DFT results

Within SevenNet-l3i5+D3(BJ) (machine-learned potential), SrSn2N2 (space group R-3m) (remark: doubtful: it relaxed to a cell whose proportions differ from the given one's by over 8%) is found to have a volume of the unit cell (hexagonal axes, 15 atoms) of 265.7 Å³.
Within TM, In3GaP3As (space group Pm, No. 6) is found to have a volume of the unit cell (8 atoms) of 196.8 Å³.
Within r²SCAN+rVV10, Be2InF7 (space group P2_1, No. 4) is found to have a volume of the unit cell (20 atoms) of 270.0 Å³.
Within r²SCAN+D3(BJ)-ATM, InGaAl2O6 (space group C2/c) is found to have a volume of the unit cell (40 atoms) of 459.8 Å³.
Zr3TiN4 (space group Pm-3m) was studied in SevenNet-0 (machine-learned potential), where its volume of the unit cell equals 94.14 Å³ and its number of atoms in the cell equals 8.
Within CHGNet 0.3.0 (machine-learned potential), δ-vanadium(III) nitride (remark: doubtful: the cell's symmetry or starting geometry may have kept it from a lower structure) is found to have a volume of the unit cell of 70.26 Å³, a number of formula units Z of 4 and a volume per atom of 8.783 Å³.
lutetium disilicate (space group C2/m, No. 12) was studied in r²SCAN, where its volume of the unit cell (22 atoms) equals 277.6 Å³.
HfZr3Se4S4 (space group C2) was studied in PET-OMAD-S (machine-learned potential), where its volume of the unit cell (24 atoms) equals 570.3 Å³.
V5Mo (space group P-3m1, No. 164) was studied in GGA-PBEsol, where its volume of the unit cell equals 79.84 Å³ and its number of formula units Z equals 1.
Ba2Ag2SeTeF2 (space group P4mm, No. 99) was studied in r²SCAN, where its volume of the unit cell (8 atoms) equals 189.9 Å³.
Within GGA-PBEsol, silver tetracyanoborate (space group P-43m, No. 215) is found to have a volume of the unit cell of 184.2 Å³ and a number of formula units Z of 1.
Within r²SCAN, Ba5Sr4 (space group I4/mmm) is found to have a volume of the unit cell of 1120 Å³, a number of formula units Z of 2 and a volume per atom of 62.25 Å³.
YNi2 (space group Fd-3m, No. 227) was studied in r²SCAN, where its volume of the unit cell (Z = 8) equals 361.2 Å³.
Within GGA-PBE, Fe7Sn4 (space group P-6m2, No. 187) is found to have a volume of the unit cell (11 atoms) of 172.1 Å³.
Within PET-OMat-S (machine-learned potential), K2Cu2Cl3Br3 (space group Cm, No. 8) is found to have a volume of the unit cell of 557.1 Å³, a number of atoms in the cell of 20 and a volume per atom of 27.85 Å³.
Ca2Mn2AsCl5 (space group P-3m1, No. 164) was studied in r²SCAN+U+rVV10, where its volume of the unit cell equals 526.4 Å³ and its number of atoms in the cell equals 20.